When orthorhombic Cu₁₁Sr₃ in Immm is calculated with r2SCAN+rVV10, the net magnetic moment is 0.00 μB/formula unit.

When cubic CoMo₂ in Fm-3m is calculated with PBE (remark: not the ground state; doubtful), the net magnetic moment is 0.31 μB/formula unit.

We ran HSE06 on tetragonal Cu₂PtFe in I-4m2 and found that its net magnetic moment is 3.74 μB/formula unit.

We ran r2SCAN on tetragonal Ga₃Cu₅Cr₂ in P4/mmm and found that its net magnetic moment is 0.00 μB/formula unit.

When scheelite-type Mo₂BiNaO₈ in I-4 is calculated with r2SCAN+rVV10, the net magnetic moment is 0.00 μB/formula unit.

When tetragonal BeCuS₂ in I-42d is calculated with r2SCAN+rVV10 (remark: the magnetic order is undecided), the net magnetic moment is 0.39 μB/formula unit.

When monoclinic Tl₂Te₃ (dithallium tritelluride) in C2/c is calculated with r2SCAN, the net magnetic moment is 0.00 μB/formula unit.

When rhombohedral AlGdH₆ in R-3m is calculated with PBEsol (remark: other calculations of this phase find no net moment), the net magnetic moment is 7.00 μB/formula unit.